Computed values

Within r2SCAN, monoclinic Ir2Co5 [No. 12] is found to have a modulus of elasticity in shear of 104 GPa and an elastic modulus of 270 GPa.
Within r2SCAN, orthorhombic AuMgCa [No. 62] is found to have a modulus of elasticity in shear of 22.5 GPa, an elastic modulus of 59.3 GPa, a Poisson's ratio ν of 0.32, a ρ_calc of 6.15 g/cm³, a bulk modulus (K) of 53.9 GPa and an elastic anisotropy (universal index) of 0.47.
Within r2SCAN+rVV10, rhombohedral Te2Se [No. 160] is found to have a modulus of elasticity in shear of 13.3 GPa, an elastic modulus of 34.5 GPa, a Poisson's ratio ν of 0.29, a ρ_calc of 5.98 g/cm³, a bulk modulus (K) of 25.8 GPa and an elastic anisotropy (universal index) of 2.1.
Within r2SCAN, PdAuF6 [P-1] is found to have a modulus of elasticity in shear of 13.1 GPa, an elastic modulus of 35.1 GPa, a Poisson's ratio ν of 0.33, a ρ_calc of 6.34 g/cm³, a bulk modulus (K) of 31.5 GPa and an elastic anisotropy (universal index) of 7.0.
MgSb [Pbca] was studied in r2SCAN+rVV10, where its modulus of elasticity in shear equals 20.0 GPa, its elastic modulus equals 51.8 GPa, its Poisson's ratio ν equals 0.30, its ρ_calc equals 4.29 g/cm³, its bulk modulus (K) equals 41.7 GPa and its elastic anisotropy (universal index) equals 1.1.
tetragonal Sc4Ag3La3Ge6O24 [No. 98] was studied in r2SCAN, where its modulus of elasticity in shear equals 54 GPa and its elastic modulus equals 141 GPa.
Within r2SCAN, Ti2Mo2Rh [I4/mmm] is found to have a modulus of elasticity in shear of 98.4 GPa, an elastic modulus of 256 GPa, a Poisson's ratio ν of 0.30, a ρ_calc of 8.49 g/cm³, a bulk modulus (K) of 213 GPa and an elastic anisotropy (universal index) of 0.11.
Within r2SCAN, tetragonal Al3Cu2Ni [No. 123] is found to have a modulus of elasticity in shear of 66.5 GPa, an elastic modulus of 174 GPa, a Poisson's ratio ν of 0.31, a ρ_calc of 5.92 g/cm³, a bulk modulus (K) of 150 GPa and an elastic anisotropy (universal index) of 3.1.
Within r2SCAN, orthorhombic Ru6TaZr5 [No. 71] is found to have a modulus of elasticity in shear of 86.5 GPa, an elastic modulus of 227 GPa, a Poisson's ratio ν of 0.31, a ρ_calc of 10.1 g/cm³, a bulk modulus (K) of 203 GPa and an elastic anisotropy (universal index) of 0.26.
tetragonal In2Zr [No. 141] was studied in r2SCAN, where its modulus of elasticity in shear equals 50.5 GPa, its elastic modulus equals 128 GPa, its Poisson's ratio ν equals 0.27, its ρ_calc equals 8.02 g/cm³, its bulk modulus (K) equals 90.8 GPa and its elastic anisotropy (universal index) equals 0.08.
Within r2SCAN, tetragonal Al11Zr5 [No. 99] is found to have a modulus of elasticity in shear of 83.3 GPa, an elastic modulus of 199 GPa, a Poisson's ratio ν of 0.19, a ρ_calc of 4.41 g/cm³, a bulk modulus (K) of 109 GPa and an elastic anisotropy (universal index) of 0.06.
Within r2SCAN, orthorhombic Ir2Mg5Sr [No. 71] is found to have a modulus of elasticity in shear of 30.1 GPa, an elastic modulus of 76.0 GPa, a Poisson's ratio ν of 0.27, a ρ_calc of 5.57 g/cm³, a bulk modulus (K) of 52.9 GPa and an elastic anisotropy (universal index) of 0.71.